DFT results

| Crystal | Symmetry | Method | Remark | Total magnetic moment per formula unit [μB] |
|---|---|---|---|---|
| TlCeCoF6 | P-31c | r2SCAN+U | - | 4.00 |
| LaY7V8O32 | I-4 | r2SCANh | - | 0.00 |
| trigonal TiMnTe$_{4}$ | P$\bar{3}$m1 | DFT (LDA) | - | 2.27 |
| hexagonal rhenium triboride | P$\bar{6}$m2 | DFT-PBEsol | - | 0.00 |
| Na3Sr3GaP4 | P63mc | DFT-r2SCAN | - | 0.00 |
| hexagonal NaY$_{2}$S$_{3}$ | P6$_{3}$/mmc | DFT-r2SCAN | - | 0.45 |
| orthorhombic cobalt dititanate | Cmcm | DFT-PBE | - | 0.00 |
| WRuCoPd | Pmmm | DFT-HSE06 | another spin order may be lower | 1.67 |
| orthorhombic Zr$_{3}$TiPb$_{2}$O$_{4}$ | Amm2 | DFT-PBEsol | another spin order may be lower | 0.72 |
| monoclinic Ti$_{18}$Al$_{5}$Sb$_{6}$N$_{9}$ | Cm | DFT-r2SCAN | the magnetic order is undecided | 0.63 |
| 1T-vanadium ditelluride | - | DFT-HSE06 | other calculations of this phase find no net moment | 1.57 |
| orthorhombic Ba$_{2}$Y$_{2}$O$_{5}$ | Ima2 | DFT-r2SCAN | - | 0.00 |
| cuprostibite (dicopper antimonide) | - | DFT-r2SCAN | - | 0.00 |
| tetragonal Th$_{2}$MgSi$_{2}$ | P4/mbm | DFT-PBEsol | - | 0.00 |
| tetragonal KNa$_{3}$B$_{32}$P$_{36}$ | P$\bar{4}$m2 | DFT-r2SCAN | - | 0.00 |
| tetragonal Li$_{2}$PbGeS$_{4}$ | I$\bar{4}$2m | DFT-HSE06 | - | 0.00 |